Calculated properties

When AcSI (No. 166) (600 K) is calculated with r2SCAN+rVV10, the lattice thermal conductivity within one 100 nm grain (a) is 1.5 W/(m K), the lattice thermal conductivity within one 100 nm grain (b) is 1.5 W/(m K) and the lattice thermal conductivity within one 100 nm grain (c) is 0.27 W/(m K).